Computed values

Calculations on Pb2TeCl2 in R-3m with vdW-DF3-opt2 yield a lowest ω_opt(Γ) (< 0 if imaginary) of 42.23 cm^-1.

With r2SCAN, we obtain for Ti4AgIn5 in P4/mmm an In 5p PDOS per atom integrated over occupied states of 2.4 and an In 5p-band center vs. EF (occupied states) of -3.25 eV.

With r2SCAN, we obtain for rosiaite-type SrSb2O6 an average Sr Bader charge of 1.72 e, an average Sb Bader charge of 3.05 e and an average O Bader charge of -1.30 e.

With r2SCAN, we obtain for PdAuBi in I4mm a ħω_p (intraband, unscreened) of 6.59 eV, a minimum unscreened ħω_p over polarizations of 6.19 eV, a lowest plasmon excitation energy of 13.49 eV, a localised surface plasmon Q factor (−ε1/ε2) for 633 nm light of 0.00, an absorptance averaged over the solar spectrum in the opaque limit of 35 % and a luminous transmittance of a 10 nm thick film of 19 %.